ordered Hf0.5Zr0.5O2 (space group I41/a) was studied in PBEsol, where its unit cell volume (24 atoms) equals 262.7 Å³.

intermetallic Ni5Ga2Sn (space group I4/mmm) was studied in r2SCAN, where its unit cell volume equals 196.3 Å³ and its number of formula units Z equals 2.

Heusler LiNi2Ge (space group Fm-3m) was studied in r2SCAN, where its unit cell volume equals 177.1 Å³, its number of atoms in the cell equals 16 and its volume per atom equals 11.07 Å³.

SeS2 (space group P-3m1) was studied in rev-vdW-DF2, where its unit cell volume equals 63.09 Å³, its number of formula units Z equals 1 and its volume per atom equals 21.03 Å³.